Simulation summary

crystal & space group & theory & specific isochoric heat capacity cv at T = 298 K [J/g·K] \\
\hline
TaVO5 & No. 85 & r2SCAN meta-GGA & 0.409 \\
alpha-AlF3 & R-3c & r2SCAN meta-GGA & 0.877 \\
BiFeIn2O6 & No. 146 & r²SCAN+U & 0.348 \\
VP2O7 & No. 15 & r²SCAN+U & 0.689 \\
Cu2CdGeSeS3 & No. 8 & r2SCAN meta-GGA & 0.377 \\
ordered Mg0.5Zn0.5O & No. 156 & r2SCAN meta-GGA & 0.638 \\
CsRbTeSe & No. 156 & r²SCAN+rVV10 & 0.231 \\
RbAuBr2Cl2 & No. 15 & r²SCAN+rVV10 & 0.279 \\
Cd2GeP4 & No. 62 & r2SCAN meta-GGA & 0.369 \\
Ba3Sc2H2O5 & No. 139 & r2SCAN meta-GGA & 0.400 \\
Sr3MgGe2 & Ibam & r2SCAN meta-GGA & 0.334 \\
YFeF5 & No. 15 & r²SCAN+U & 0.631 \\
MoO(PO4) & No. 85 & r²SCAN+U+rVV10 & 0.545 \\
LaDy3S6 & No. 11 & r2SCAN meta-GGA & 0.283 \\
nickelous bromide & No. 166 & r²SCAN+U+rVV10 & 0.328 \\
BeCdSn2As4 & I-42m & r²SCAN+rVV10 & 0.276 \\